At the r²SCAN level, orthorhombic UMnB₄ in Pbam shows a 2p-projected electron count per B site in the occupied bands of 2.4 and a mean energy of the filled boron 2p states measured from the Fermi level of -4.55 eV.
According to r²SCAN, the (101̄1) surface plane of trigonal CaSc₂S₃ in P3̄m1 (outermost layer a half-occupied layer of Ca, subsurface S) has a surface energy γ of 0.91 J/m2.
At the r2SCAN-L level, hexagonal ordered Mo₀.₅W₀.₅N in P6̄m2 shows a density of electronic states g(E) within roughly 0.4 eV on either side of the Fermi level of 0.581 states/eV per atom.
According to HSE12s, an ultrathin sheet of CdSn₂O₂Br₂ has an ionisation energy of 6.50 eV.
At the EV93 level, orthorhombic RbNaAuBi in Ama2 (remark: doubtful) shows an average high-frequency dielectric constant of 10.48 and a n_avg (long-wavelength limit, mean over directions) of 3.238.
According to r²SCAN, CaScSb in I4/mmm has a formation energy of -1.00 eV/atom.
According to r²SCAN, the Mössbauer hyperfine parameters of 121Sb in tetragonal Rh₂NiSb in I4/mmm has an antimony isomer shift referenced to InSb of 3.30 mm/s, a Sb quadrupole coupling constant of 2.57 mm/s, an electric field gradient Vzz at Sb of -5.86 ×10²¹ V/m² and a η of the EFG at Sb of 0.38.
At the HSE06 level, the Ge 3d5/2 core level of pseudowollastonite-type strontium germanate in C2/c shows a core-level binding energy referenced to the VBM of 28.23 eV.
At the r²SCAN level, the (001) surface of YCuZn in C2/m (ending in YCu over Zn) shows an outward displacement of the outermost Cu atoms relative to the slab centre of -0.34 Å and an outward displacement of the outermost Y atoms relative to the slab centre of -0.05 Å.
At the r2SCAN+rVV10 shifted to the HSE06 gap level, monoclinic BaSn₃S₄ in Pm shows a n∞ of 3.13, an ion-clamped dielectric constant of 9.80, a n(589 nm) of 3.85, a long-wavelength birefringence of 0.265, a birefringence Δn at 589 nm of 0.748 and a photon energy hν at the 1 per micron onset of direct absorption of 1.28 eV.
At the HSE06 + spin-orbit coupling level, free carriers (electrons) in tetragonal scheelite lutetium niobate shows a peak τ-scaled power factor σS²/τ at 300 K of 24 ×10¹⁰ W/(m K² s), a peak τ-scaled power factor σS²/τ at 600 K of 37 ×10¹⁰ W/(m K² s) and a peak τ-scaled power factor σS²/τ at 900 K of 39 ×10¹⁰ W/(m K² s).
At the r²SCAN level, the (100) surface plane of tetragonal TaRuPd₂ in P4/mmm (outermost layer a half-occupied layer of RuPd, subsurface TaPd) shows an outward displacement of the outermost Ru atoms relative to the slab centre of -0.16 Å and an outward displacement of the outermost Pd atoms relative to the slab centre of -0.16 Å.
At the r2SCAN+rVV10 level, monoclinic NiSbTe₃ in C2/m shows a bare Drude plasma energy of 2.75 eV, a minimum unscreened plasma energy over polarizations of 2.15 eV, an energy of the lowest plasmon mode of 17.17 eV, a solar energy absorption of an opaque layer of 41 %, a visible light transmission (VLT) through a 10 nm film of 20 % and an energy width ΔE of the hyperbolic window of 0.00 eV.
According to r²SCAN, monoclinic Cs₃LiIrO₄ in C2/c has an average Bader volume of Cs of 32.4 Å³, an average Bader volume of Li of 3.0 Å³, an average Bader volume of Ir of 19.6 Å³ and an average Bader volume of O of 16.3 Å³.
At the LDA level, a neutral arsenic-site vacancy (site 5 of 8) in monoclinic ordered In₀.₆₂₅Al₀.₃₇₅As in Cm (32-atom cell, from the pure elements) (remark: doubtful: it includes the strain energy of another functional's geometry) shows a formation enthalpy of 3.02 eV.
According to r2SCAN with HSE06 band edges, a sulfur substitutional on fluorine in tetragonal potassium bifluoride (remark: further charges may be stable) has an emission FWHM at 300 K for hole capture in charge state -1 of 0.90 eV.